{"formula": "BaB₂Se₆", "sg": "Cmce", "case": "T = 300 K", "xc": "DFT (r2SCAN)", "median speed (heat carriers along the best direction) [km/s]": 1.4, "median lifetime (heat carriers along the best direction) [ps]": 1.8}
{"formula": "CoSO4·H2O", "sg": "C2/c", "case": "at 300 K", "xc": "r²SCAN+U", "median speed (heat carriers) [km/s]": 2.8}
{"formula": "Tl2Cu2NpS4", "sg": "C2/m", "case": "at 300 K", "xc": "DFT (r2SCAN)", "median speed (heat carriers along the worst direction) [km/s]": 1.0, "median lifetime (heat carriers along the worst direction) [ps]": 13}
{"formula": "HfTiS6", "sg": "Pm", "case": "at 600 K", "xc": "r²SCAN+rVV10", "median speed (heat carriers along the best direction) [km/s]": 2.6, "median lifetime (heat carriers along the best direction) [ps]": 7.1}